DFT results

[r2SCAN+rVV10] PrMg(110) [Pm-3m] covered by nickel ditelluride (0001) [P-3m1]: work of separation per unit area = 1.90 J m-2, shortest interfacial contact distance = 2.82 angstrom, ΔΦ (NiTe2 relative to PrMg) = 1.26 eV
[r2SCAN+rVV10] Fm-3m Ar(100) on Pnma Sr2Sn(100): work of separation per unit area = 0.0976 J m-2, shortest interfacial contact distance = 3.31 angstrom, interface dipole barrier = -0.518 eV
[r2SCAN+rVV10] I4/mmm La2O2Te(103) on Amm2 KNbO3(010): work of separation per unit area = 1.05 J m-2, shortest interfacial contact distance = 2.06 angstrom, interface dipole barrier = -0.65 eV
[r2SCAN+rVV10] gallium antimonide (110) [F-43m] covered by potassium(110) [Im-3m] (remark: this method failed a lab check: work of separation): work of separation per unit area = 0.80 J m-2
[r2SCAN+rVV10] Ca3VN3(001) [Cmcm] covered by SiGe(110) [F-43m]: work of separation per unit area = 1.87 J m-2, shortest interfacial contact distance = 1.80 angstrom, interface dipole barrier = 2.20 eV
[r2SCAN+rVV10] copper gallium sulfide (101) [I-42d] covered by ScAl3N4(010) [Cm] [wurtzite (11-20)]: work of separation per unit area = 1.08 J m-2, shortest interfacial contact distance = 1.90 angstrom, interface dipole barrier = -1.43 eV
[r2SCAN+rVV10] calcium stannate (010) [Pnma] covered by calcium sulfide (100) [Fm-3m]: work of separation per unit area = 1.99 J m-2, shortest interfacial contact distance = 2.32 angstrom, interface dipole barrier = -0.512 eV
[r2SCAN+rVV10] Ca4P2O(001) [I4/mmm] covered by calcium(100) [Fm-3m] (remark: this method failed a lab check: work of separation): work of separation per unit area = 0.722 J m-2
[r2SCAN+rVV10] aluminum carbide (0001) [R-3m] covered by ScAl3N4(010) [Cm] [wurtzite (11-20)]: work of separation per unit area = 1.49 J m-2, shortest interfacial contact distance = 1.90 angstrom, interface dipole barrier = 0.11 eV
[r2SCAN+rVV10] tetrairon nitride (110) [Pm-3m] covered by tantalum tetratelluride (110) [P4/mcc]: work of separation per unit area = 2.22 J m-2, shortest interfacial contact distance = 2.62 angstrom, ΔΦ (TaTe4 relative to Fe4N) = -0.02 eV
[r2SCAN+rVV10] cadmium telluride (110) [F-43m] covered by tantalum diboride (10-12) [P6/mmm] (remark: this method failed a lab check: work of separation): work of separation per unit area = 1.80 J m-2
[r2SCAN+rVV10] Pm-3m ScF3(100) on Pnma CsPbBr3(010): work of separation per unit area = 0.550 J m-2, shortest interfacial contact distance = 2.76 angstrom, interface dipole barrier = 2.65 eV
[r2SCAN+rVV10] zinc indium telluride (100) [I-4] covered by Ba5Sb4(100) [Cmce]: work of separation per unit area = 0.84 J m-2, shortest interfacial contact distance = 2.63 angstrom, interface dipole barrier = -0.58 eV
[r2SCAN+rVV10] Fd-3m YPt2(110) on I-42d AgAlTe2(110) (remark: this method failed a lab check: work of separation): work of separation per unit area = 1.61 J m-2
[r2SCAN+rVV10] hafnium(10-11) [P6_3/mmc] covered by tungsten carbide (10-10) [P-6m2]: work of separation per unit area = 5.43 J m-2, shortest interfacial contact distance = 2.16 angstrom, ΔΦ (WC relative to Hf) = 1.50 eV
[r2SCAN+rVV10] yttrium disilicide (001) [I4_1/amd] covered by radium(100) [Im-3m]: work of separation per unit area = 1.29 J m-2, shortest interfacial contact distance = 3.31 angstrom, ΔΦ (Ra relative to YSi2) = -2.18 eV
[r2SCAN+rVV10] Ir4Si5(001) [P2_1/m] covered by BaPd(111) [Cmcm]: work of separation per unit area = 2.24 J m-2, shortest interfacial contact distance = 2.32 angstrom, ΔΦ (BaPd relative to Ir4Si5) = -1.76 eV
[r2SCAN+rVV10] I4/mcm Ir3Si(001) on P-1 HfZrO4(001) [baddeleyite (001)] (remark: this method failed a lab check: work of separation): work of separation per unit area = 1.89 J m-2
[r2SCAN+rVV10] calcium bromide (010) [Pnnm] covered by KSmS2(0001) [R-3m]: work of separation per unit area = 0.0927 J m-2, shortest interfacial contact distance = 3.29 angstrom, interface dipole barrier = -0.394 eV
[r2SCAN+rVV10] cobalt(110) [Fm-3m] covered by tin(110) [I4_1/amd], fit 4: work of separation per unit area = 2.74 J m-2, shortest interfacial contact distance = 2.53 angstrom, ΔΦ (Sn relative to Co) = -0.0341 eV
[r2SCAN+rVV10] barium ditelluride (112) [I4/mcm] covered by lanthanum oxytelluride (101) [I4/mmm]: work of separation per unit area = 0.81 J m-2, shortest interfacial contact distance = 2.69 angstrom, interface dipole barrier = -1.82 eV
[r2SCAN+rVV10] Ibam SiS2(010) on Cmcm Sr3Sn2O7(100): work of separation per unit area = 0.270 J m-2, shortest interfacial contact distance = 3.27 angstrom, interface dipole barrier = -0.180 eV
[r2SCAN+rVV10] Pm-3m NdZn(110) on Cmcm Hf3AlN(010): work of separation per unit area = 2.95 J m-2, shortest interfacial contact distance = 2.72 angstrom, ΔΦ (NdZn relative to Hf3AlN) = -0.962 eV
[r2SCAN+rVV10] cadmium selenide (110) [F-43m] covered by InGaAs2(100) [P-4m2] [zincblende (110)]: work of separation per unit interface area = 1.17 J m-2, shortest interfacial contact distance = 2.49 angstrom, interface dipole potential step = -0.03 eV